{"formula": "lithium thallium tin bromide (LiTlSn2Br6)", "sg": "R3", "xc": "r²SCAN+rVV10 shifted to the HSE06 gap", "ordinary refractive index at 589 nm": 2.42, "refractive index along the c axis at 589 nm": 2.46}
{"formula": "Pt2GeSi", "sg": "P21/m", "xc": "r²SCAN", "optical reflectivity R at 450 nm [%]": 51, "optical reflectivity R at 550 nm [%]": 45, "optical reflectivity R at 633 nm [%]": 44, "optical reflectivity R at 650 nm [%]": 44}
{"formula": "corundum-type Mg4Ta2O9", "case": "structure from r2SCAN relaxation", "xc": "DD-r²SCANH with spin-orbit coupling", "calculated energy gap [eV]": 7.29}
{"formula": "ZnSnAs1.25P0.75", "sg": "I-42d", "case": "random alloy", "xc": "HSE06", "bandgap calculated with spin–orbit coupling (SOC) [eV]": 1.03, "calculated bandgap bowing coefficient b [eV]": 0.09}